According to r2SCAN+U, ZrGeMoO6 [P42nm] has a mean Bader charge (Zr) of 2.71 e, a mean Bader charge (Ge) of 2.56 e, a mean Bader charge (Mo) of 2.40 e and a mean Bader charge (O) of -1.28 e.
At the hybrid DFT (HSE06) level, IrNaK3O6 [R-3c] shows a sizes of the largest moments within atomic spheres (Ir) of 0.46 μB and a sizes of the largest moments within atomic spheres (O) of 0.34 μB.
At the DFT-PBEsol level, AlAgSeTe [I212121] shows a hole mass (harmonic mean over directions) of 0.302 m_e, a shear modulus (Hill average) of 17.23 GPa, a Young's modulus (Hill average) of 46.70 GPa, a Poisson's ratio (Hill average) of 0.355 and a longitudinal speed of sound in a polycrystal of 3.816 km/s.
At the DFT (r2SCAN) level, Sr3Ni4Cu2P6 [Immm] shows an elastic constant (C44) of 55.3 GPa, an elastic constant (C55) of 37.9 GPa and an elastic constant (C66) of 57.0 GPa.
According to r2SCAN+U+rVV10, TiRbCl4 [C2/c] has a formation energy of -2.0 eV/atom.
At the DFT (r2SCAN) level, ZrNb2W [P4/mmm] shows an elastic constant (C11) of 251 GPa, an elastic constant (C12) of 130 GPa, an elastic constant (C13) of 117 GPa, an elastic constant (C33) of 202 GPa, an elastic constant (C44) of 25.1 GPa and an elastic constant (C66) of 2.7 GPa.
According to r2SCAN+rVV10, Rb2CdPH [P21/m] has a distance to the next valence band of 0.00 eV.
According to DFT (r2SCAN), Cs3TaO8 [I-42m] has a highest phonon frequency of 898 cm-1, a mean phonon frequency of 300 cm-1, a Debye temperature of the mean phonon frequency of 575 K, a widest phonon gap of 301 cm-1, a zero point energy of 55.7 meV/atom and an isochoric specific heat at 298 K of 0.340 J/(g K).
At the MACE-MPA-0 (machine-learned potential) level, Cr2TaB4 [Immm] shows a bulk modulus of 289 GPa.
According to r2SCAN+rVV10 and r2SCAN, TmRbS2 [R-3m] has a strongest Raman line of 221 cm-1 and a mean electronic permittivity of 4.48.
At the r2SCAN+rVV10 level, C5H4N4O [P21/c] shows a nearest neighbours (H–O) of 1.04 Å, a nearest neighbours (C–H) of 1.08 Å, a nearest neighbours (N–N) of 1.30 Å and a nearest neighbours (C–N) of 1.33 Å.
At the PBEsol+DMFT level, Sn incorporated on the Si sublattice (Sn_Si) in CuSiO3 [Pmma] (Sn doping level: 12.5%) (remark: not the ground state) shows a largest lasting moment of a d shell in the paramagnet of 0.863 μB and a largest instantaneous moment of a d shell of 0.940 μB.
At the DFT (r2SCAN) level, RhCs2F4Cl2 [I4/mmm] shows a lattice constant a of 7.018 Å and a lattice constant c of 8.476 Å.
At the r2SCAN+rVV10 level, Ag3BO3 [P63/mmc] shows a reflectance (450 nm) of 21 %, a reflectance (550 nm) of 17 %, a reflectance (633 nm) of 16 % and a reflectance (650 nm) of 17 %.
According to DFT (r2SCAN), AgSrF6 [P-1] has a gap slope with pressure of -16.9 meV/GPa, a theoretical gap slope with log volume of 0.78 eV, a theoretical least direct gap slope with log volume of 0.59 eV, a log moment slope with log volume of -0.17 and a hydrostatic bulk modulus of 46.0 GPa.
According to DFT-PBEsol, Au3AsTe4 [I-42m] (under biaxial strain of +2.25% in the (001) plane) has a density of states within about 0.2 eV of the Fermi level of 0.457 states/eV per atom, an energy relative to the unstrained cell of 3.284 meV/atom and a mean in-plane stress, positive in tension of 0.787 GPa.
At the DFT (r2SCAN) level, LaMoN3 [P21/m] shows an electron effective mass of 1.20 m_e.
According to r2SCAN+rVV10 with HSE06 band edges, P incorporated on the S sublattice (P_S) in Sb2S3 [C2/m] (Wyckoff position 4i (0.29, 0, 0.37), at the chemical potential limit that most favours the defect) (remark: further charges may be stable) has a formation energy with Fermi level in mid gap of 1.08 eV.
At the DFT (r2SCAN) level, CaFeNiGe2 [I-4m2] (remark: metallic, and in good metals electrons carry most of the heat) shows a bulk over shear modulus of 1.84, a longitudinal sound speed of 5.14 km/s, a transverse sound speed of 2.88 km/s, a mean sound speed of 3.21 km/s, a Debye temperature of 372 K and a minimum lattice thermal conductivity of 0.92 W/(m K).
According to r2SCAN with spin–orbit coupling, Pt2NiSe6 [C2/m] (remark: The undoped crystal's own electrons and holes change the coefficient by 10 μV/K or more up to 10²⁰ per cm³ at 300 K, up to 10²⁰ at 600 K and up to 10²¹ at 900 K, and the second set's often at heavier doping and lower temperature too. Those values, of which some even have their sign reversed, hang on the overlap, and on giving electrons and holes the same relaxation time. r2SCAN can close a real gap. HSE06 gives these bands a gap of 0.11 eV) has a undoped Seebeck coefficient (third, 300 K) of -80 μV/K, a undoped Seebeck coefficient (third, 600 K) of -134 μV/K and a undoped Seebeck coefficient (third, 900 K) of -124 μV/K.
According to DFT (LDA), BiHfCa2O6 [C2/m] has a density of states within about 0.2 eV of the Fermi level of 0.295 states/eV per atom.
At the r2SCAN+rVV10 level, Rb3Ce2NdS6 [C2/m] shows an other spins edge below the valence band top of 2.03 eV and an other spins edge above the conduction band bottom of 0.10 eV.
According to PET-OMat-S (machine-learned potential), Mo8Ti [I4/mmm] has a volume of 16 Å³/atom.
At the DFT (r2SCAN) level, ZnMg3Li [Cmcm] shows a width of hyperbolic range of 0.00 eV and a mean interband ε2 from 800 to 2500 nm of 35.
At the r2SCAN+rVV10 shifted to the HSE06 gap level, Mg2TlCs3Br8 [P-3m1] shows a refractive index at long wavelengths of 1.73, an electronic permittivity of 3.00, a refractive index at 589 nm of 1.77, a birefringence at long wavelengths of 0.049, a birefringence at 589 nm of 0.053 and a Abbe number of 28.
According to r2SCAN+rVV10 with HSE06 band edges, Fe incorporated on the Al sublattice (Fe_Al) in BiAl2Sb [I-42d] (defect formation energy minimized over growth conditions) has a formation energy with Fermi level at valence band top (charge 0) of 2.60 eV, a formation energy with Fermi level at valence band top (charge -1) of 3.19 eV and a formation energy with Fermi level at valence band top (charge -2) of 4.56 eV.
According to DFT (r2SCAN), InRhO4 [P21/c] has a mean distance from the Rh site to its 6 nearest neighbours of 1.950 Å.
According to DFT (r2SCAN), Zn4Ag3 [P63/m] has a reflectance (450 nm) of 60 %, a reflectance (550 nm) of 65 %, a reflectance (633 nm) of 83 % and a reflectance (650 nm) of 84 %.
At the r2SCAN+rVV10 level, the 99Ru Mössbauer spectrum of RuOI2 [Immm] shows an isomer shift against Ru metal (Ru) of -0.35 mm/s, a quadrupole coupling (Ru) of -0.36 mm/s, a field gradient Vzz (Ru) of -4.69 ×10²¹ V/m² and a field gradient's asymmetry (Ru) of 0.47.
According to r2SCAN+U, KAg2UCl8 [P-1] has an effective density of valence states at 300 K of 2.8e+20 per cm³, a distance to the next valence band of its spin of 0.49 eV and a distance to the valence top of the other spin of 0.02 eV.
At the N12 level, Sn3Pb3S4Se2 [P3m1] (+2% strain along the [0001] axis, no transverse cell relaxation) shows an energy relative to the unstrained cell of 0.882 meV/atom and a uniaxial stress, positive in tension of 0.751 GPa.
At the DFT (r2SCAN) level, pyrochlore Sn2Nd2O7 shows a volume of 14 Å³/atom.